Calculated properties

Q: What does PET-OMAD-S (machine-learned potential) give for TaSiC<sub>2</sub> (space group P-4m2)?
A: The V/N is 12.2 Å³/atom.

Task: estimate the r2SCAN meta-GGA result for Cs2PbP2 (space group Ibam).
Answer: enthalpy of formation -0.35 eV per atom